According to hybrid DFT (HSE06), chlorine incorporated on the carbon sublattice complexed with oxygen at an interstitial site in 4H-carborundum has an Eb (energy cost of separating the pair) for (Cl_C–O_i)³⁺ formed from Cl_C³⁺ + O_i⁰ of 0.27 eV, an Eb (energy cost of separating the pair) for (Cl_C–O_i)⁺ formed from Cl_C⁺ + O_i⁰ of 3.18 eV, an Eb (energy cost of separating the pair) for (Cl_C–O_i)⁰ formed from Cl_C⁰ + O_i⁰ of 3.04 eV and an Eb (energy cost of separating the pair) for (Cl_C–O_i)⁻ formed from Cl_C⁺ + O_i²⁻ of 2.46 eV.
According to hybrid DFT (HSE06), S on O's site next to Zn on Ga's site in beta-Ga2O3 (C2/m) (remark: S_O–Zn_Ga(+5) can rearrange into a lower defect; S_O–Zn_Ga(+5) has rearranged away from the named sites; S_O–Zn_Ga(+5) may not be converged; the host may rearrange around S_O–Zn_Ga(+5); S_O(+4) may not be converged; the host may rearrange around S_O(+4)) has an Eb (energy cost of separating the pair) for Fermi level at the host's own trapped hole's level of 3.42 eV.
According to hybrid DFT (HSE06), Ca on Zr's site next to Y on Zr's site in monoclinic ZrO2 (P21/c) (remark: the host may rearrange around Ca_Zr–Y_Zr(0); the host may rearrange around Ca_Zr(0)) has an Eb (energy cost of separating the pair) for neutral pair from neutral constituents of 0.82 eV.
At the DFT (r2SCAN) level, aluminum incorporated on the hafnium sublattice complexed with tantalum incorporated on the hafnium sublattice in monoclinic hafnium(IV) oxide (P2_1/c) shows an Eb (energy cost of separating the pair) for (Al_Hf–Ta_Hf)⁺ formed from Al_Hf⁰ + Ta_Hf⁺ of 0.20 eV, an Eb (energy cost of separating the pair) for (Al_Hf–Ta_Hf)⁰ formed from Al_Hf⁻ + Ta_Hf⁺ of 0.40 eV, an Eb (energy cost of separating the pair) for (Al_Hf–Ta_Hf)⁻ formed from Al_Hf⁻ + Ta_Hf⁰ of 0.14 eV and an Eb (energy cost of separating the pair) for (Al_Hf–Ta_Hf)²⁻ formed from Al_Hf⁻ + Ta_Hf⁻ of -0.07 eV.